Computed values

## trigonal Sn$_2$SSe$_3$ (space group P3m1, no. 156)
r2SCAN+D3(BJ) results
E$_{form}$: -0.18 eV/atom

## Ca3SeC3 (space group P-6m2), -1.5% uniaxial strain along [0001]
SG4 results
min. optical phonon freq. at Γ (imag. as negative): 79.60 cm⁻¹